La$_2$Pd$_2$In [P4/mbm] by DFT-r2SCAN → number of electrons in occupied 5d states per La atom 2.1, occupied La 5d band center relative to the Fermi level -2.28 eV, number of electrons in occupied 4f states per La atom 0.2, occupied La 4f band center relative to the Fermi level -2.03 eV, number of electrons in occupied 4d states per Pd atom 9.2, occupied Pd 4d band center relative to the Fermi level -3.30 eV
La$_6$GaAl$_2$ [Immm] by DFT-r2SCAN → E$_{form}$ -0.30 eV atom⁻¹
zavaritskite (BiOF) by DFT-r2SCAN → n-type DOS effective mass 0.51 m_0, effective DOS N$_c$ (T = 300 K) 9.3e+18 per cm³, spacing of the two lowest CBs 1.14 eV, effective mass of holes 2.7 m_0, DOS effective mass m*$_{DOS}$ (holes) 8.2 m_0, effective density of states in the valence band at 300 K 5.9e+20 per cm³
K$_5$CuAs$_2$ [R$\bar{3}$m] by GAM → E$_{form}$ -0.14 eV atom⁻¹
NaGdAs$_2$O$_7$ [C2] by r2SCAN shifted to the HSE06 gap → E$_{onset}$ (direct absorption, α = 1/μm) 5.93 eV, calculated offset of the absorption onset above the band gap 0.26 eV, E$_{onset}$ (direct absorption, α = 10/μm) 6.81 eV, α$_{dir}$(589 nm) 0.00 per μm, ideal solar cell efficiency η (thickness L = 0.5 μm, direct absorption) 0.0 %
MnNbS$_4$ [C2/m] by r2SCAN+rVV10 → unscreened Drude plasma frequency ħω_p 2.49 eV, unscreened plasma energy (minimum over polarisation directions) 1.08 eV, position of the lowest plasmon resonance 7.25 eV, fraction of incident sunlight absorbed by an opaque specimen 62 %, daylight transmittance of a 10 nm film 37 %, spectral width of the hyperbolic regime 0.34 eV
C$_7$H$_5$ClO$_3$ [P2$_1$/c] by r2SCAN+rVV10 → hole mass along the a-axis 1.0 m_0
Pt$_8$Cu$_2$In [C2/m] by DFT-r2SCAN → average QTAIM atomic volume of Pt 16.5 Å3, average QTAIM atomic volume of Cu 10.3 Å3, average QTAIM atomic volume of In 12.5 Å3
CdZnS$_2$ [P$\bar{4}$m2], (112)-oriented surface by DFT-r2SCAN → E$_{surf}$ 0.48 J m-2
Y4Pt3Si [P21/m], neutral Y vacancy, Y-rich by DFT-r2SCAN → formation energy 3.53 eV
CsK$_2$BiF$_6$ [R3], external pressure of 1.5 GPa by DFT-r2SCAN (remark: without LO-TO splitting) → top zone-centre optical mode 433 cm^-1
MgPtZn [Cmcm] by DFT-r2SCAN → shortest Pt–Zn distance 2.57 Å, shortest Mg–Pt distance 2.75 Å
α-quartz SiO2 [P3221], interstitial Li by DFT-r2SCAN → metastable (0/+1) thermodynamic transition level above the valence band edge 6.48 eV
Cu$_2$(HF)$_2$(HF$_2$)F$_2$ [C2/c] by r2SCAN+U → average Bader charge of Cu 1.16 e, average Bader charge of H 0.75 e, average Bader charge of F -0.76 e
BaMgSb$_2$ [P4/nmm] by r2SCAN+rVV10 → average Bader charge of Ba 1.30 e, average Bader charge of Mg 1.54 e, average Bader charge of Sb -1.42 e
MgSe$_2$O$_5$ [Pbcn], interstitial magnesium (Mg$_{i}$), optimal growth conditions for forming the defect by r2SCAN with HSE06 band edges (remark: further charges may be stable) → formation energy (charge +2, Fermi level at VBM) -0.39 eV, formation energy (charge +1, Fermi level at VBM) 1.58 eV, formation energy (charge 0, Fermi level at VBM) 3.62 eV
Ni3Cu [I4/mmm] by DFT-r2SCAN → ε$_2$ at 3 eV excluding the intraband (Drude) term 9.5, ε$_2$ at 5 eV excluding the intraband (Drude) term 4.1
Cr$_2$AlSi$_3$ [P4mm] by DFT-r2SCAN → electric field gradient V$_{zz}$ at Al -1.50 ×10²¹ V/m², η$_Q$(Al) 0.00, Al quadrupolar coupling magnitude 5.31 MHz, max. NQR freq. (Al) 1.59 MHz
SrSiN$_2$ [P2$_1$/c] by DFT-r2SCAN → elastic constant C$_{11}$ 143 GPa, elastic constant C$_{12}$ 96.9 GPa, elastic constant C$_{13}$ 94.6 GPa, elastic constant C$_{22}$ 176 GPa, elastic constant C$_{23}$ 52.6 GPa, elastic constant C$_{33}$ 211 GPa
BaTi5O11 [P21/c], Ba vacancy by r2SCAN with HSE06 band edges (remark: further charges may be stable) → (+2/+3) thermodynamic transition level above the valence band edge 1.00 eV, (+2/+3) thermodynamic transition level below the conduction band edge 3.28 eV, (-2/+2) thermodynamic transition level above the valence band edge 1.29 eV, (-2/+2) thermodynamic transition level below the conduction band edge 2.99 eV
spinel MgIn$_2$S$_4$ by DFT-r2SCAN → maximum polar-mode LO frequency ω$_{LO}$ 376 cm^-1
K$_4$AgNp$_3$O$_{12}$ [Im$\bar{3}$m] by DFT-r2SCAN → E(VB) − E(VB−1) in the spin channel of the valence-band maximum 0.00 eV
Pt$_3$CuBe$_2$ [P4/mmm] by DFT-r2SCAN → orbital-resolved DOS at E$_F$ for Pt 5d (eV⁻¹ per Pt atom) 0.26, orbital-resolved DOS at E$_F$ for Cu 3d (eV⁻¹ per Cu atom) 0.17
PuCoC$_2$ [Amm2] by DFT-r2SCAN → absolute local spin moment on Pu including SOC 4.22 μ_B